| formula | symmetry | theory | remark | result |
|---|---|---|---|---|
| Co$_{2}$Pd$_{2}$Ni$_{3}$ | Cm | EAM (force field) | - | volume of the unit cell (14 atoms) 171.9 Å³ |
| Fe$_{4}$HfMnO$_{8}$ | F$\bar{4}$3m | DFT-PBEsol | not the ground state | unit cell volume 613.3 Å³; number of formula units Z 4 |
| Mn$_{2}$ZnC | P6$_{3}$/mmc | DFT (r2SCAN) | - | unit cell volume (8 atoms) 91.44 Å³ |
| NbCo$_{6}$Al$_{5}$ | Cmmm | HISS | doubtful | unit cell volume 313.1 Å³; number of formula units Z 2 |
| SrZn$_{2}$Sb$_{2}$ | P$\bar{3}$m1 | DFT (r2SCAN) | - | conventional cell volume (Z = 1) 136.2 Å³ |
| C19H12F6O | Pc | r2SCAN+rVV10 | - | volume of the unit cell (76 atoms) 744.0 Å³; volume per atom 9.790 Å³ |
| CaCu$_{4}$O$_{3}$ | P$\bar{1}$ | DFT (r2SCAN) | - | cell volume V 213.0 Å³; number of formula units Z 2; volume per atom 13.31 Å³ |
| Sr$_{16}$Ca$_{7}$AlNbW$_{7}$O$_{48}$ | P1 | r2SCANh | - | unit cell volume 1082 Å³; number of atoms in the cell 80 |
| Ba3Pt3Ga8 | Immm | DFT (r2SCAN) | - | cell volume 635.9 Å³; number of formula units Z 2; volume per atom 22.71 Å³ |
| ZrTi3Si4 | Pm | PET-OMAD-S (machine-learned potential) | - | conventional cell volume 244.2 Å³; number of atoms in the cell 16 |
| Föppl-structure LiO | - | hybrid DFT (HSE06) | - | unit cell volume 64.14 Å³; number of atoms in the cell 8; volume per atom 8.018 Å³ |
| NaSr$_{3}$Nb$_{6}$W$_{3}$Te$_{3}$O$_{36}$ | P$\bar{3}$m1 | DFT (r2SCAN) | - | cell volume (52 atoms) 719.7 Å³ |
| TaRu$_{3}$ | R$\bar{3}$m | DFT (r2SCAN) | - | volume of the unit cell (hexagonal axes, Z = 9) 522.5 Å³ |
| Se$_{5}$O$_{4}$ | P2 | optB86b-vdW | - | volume of the conventional unit cell 200.4 Å³; number of formula units Z 1 |
| WP | I4$_{1}$md | DFT (r2SCAN) | - | conventional cell volume 115.8 Å³; number of atoms in the cell 8; volume per atom 14.48 Å³ |
| LiBaAlBi$_{2}$ | I$\bar{4}$m2 | DFT (r2SCAN) | - | unit-cell volume (Z = 2) 298.6 Å³ |